Computed values

Within r2SCAN+rVV10, SrPa2B2O8 (space group R-3m) (remark: the magnetic order is undecided) is found to have a net magnetic moment of 2.00 μB/formula unit.
Within HSE06, Ag2Cr2SiS6 (space group C2/m) (remark: not the ground state) is found to have a net magnetic moment of 6.00 μB/formula unit.
Within r²SCAN, the lead ruthenium oxide Pb3Ru3O10 (space group I-4m2) is found to have a net magnetic moment of 0.00 μB/formula unit.
Within r²SCAN, Fe2Ni intermetallic (space group P-3m1) is found to have a net magnetic moment of 6.20 μB/formula unit.
rock-salt gadolinium antimonide was studied in r²SCAN, where its net magnetic moment equals 0.00 μB/formula unit.
VMn5Ga4 (space group P4/mmm) was studied in WC (remark: doubtful), where its net magnetic moment equals 8.50 μB/formula unit.
Within r²SCAN, LaAsF (space group Cmce) is found to have a net magnetic moment of 0.00 μB/formula unit.
Within HISS, Hf2MnCo3 (space group R-3m) is found to have a net magnetic moment of 5.99 μB/formula unit.
Sr2AlSbO5 (space group P212121) was studied in r²SCAN, where its net magnetic moment equals 0.00 μB/formula unit.
Within r²SCAN, LuCu3(BO3)2 (space group R-3) is found to have a net magnetic moment of 0.00 μB/formula unit.
zirconium pentatelluride (ZrTe5) (space group Cmcm) was studied in vdW-DF3-opt2, where its net magnetic moment equals 0.00 μB/formula unit.
Within r²SCAN, PbSc2S4 (space group Pnma) is found to have a net magnetic moment of 0.00 μB/formula unit.